| Crystal | Space group | Method | Result |
|---|---|---|---|
| LuNbSe4 | P2/c | HSE06 | unit cell volume 292.4 Å³; number of atoms in the cell 12; volume per atom 24.37 Å³ |
| ordered Hf0.5Zr0.5O2 | R-3m, No. 166 | SevenNet-0 (machine-learned potential) | volume of the conventional unit cell (hexagonal axes) 200.3 Å³; number of atoms in the cell 18 |
| Ba2Cu2Cd2S5 | C2/m, No. 12 | PBEsol | unit-cell volume (Z = 2) 486.2 Å³ |
| NaPt3B | P6/mmm, No. 191 | r2SCAN | unit cell volume (Z = 2) 147.8 Å³ |
| Pb6SeSTe4 | C2/m, No. 12 | GFN1-xTB (tight binding) | unit cell volume 673.2 Å³; number of atoms in the cell 24; volume per atom 28.05 Å³ |
| BaMgGa3 | I-4m2, No. 119 | mBEEF | conventional cell volume 238.2 Å³; number of atoms in the cell 10 |
| NaTaSO2 | P4/mmm, No. 123 | LDA | unit cell volume 74.65 Å³; number of atoms in the cell 5 |
| Nb2TiAu2 | I4/mmm | r2SCAN | conventional cell volume (Z = 2) 174.1 Å³; volume per atom 17.41 Å³ |
| CuAgIn2S4 | I-4, No. 82 | revPBE0 | cell volume V (Z = 2) 375.6 Å³ |
| NbRu2Cu | Fm-3m, No. 225 | AM05+SOC | cell volume 221.8 Å³; number of atoms in the cell 16; volume per atom 13.86 Å³ |
| chalcopyrite CdSiAs2 | - | LDA | unit cell volume (Z = 4) 374.2 Å³ |
| LaTiAlGe2 | I-4m2 | PET-OMat-S (machine-learned potential) | cell volume V 204.3 Å³; number of formula units Z 2 |